Simulation summary

GLLB-SC gives perovskite calcium titanate [No. 62] a computed ΔEg (smallest vertical gap minus band gap, GLLB-SC) of 0.00 eV.